DFT results

Task: estimate the r2SCAN result for La2YCo2B2N3 (I4/mmm).
Answer: colour parameter L* 69, a* 0.00, CIELAB yellow-blue coordinate b* 5 and C* (CIELAB color) 5

Q: What does r2SCAN give for Au<sub>3</sub>Ca<sub>2</sub>Ga (Fmmm, orthorhombic)?
A: The colour parameter L* is 79, the a* is 1, the CIELAB yellow-blue coordinate b* is -2 and the C* (CIELAB color) is 2.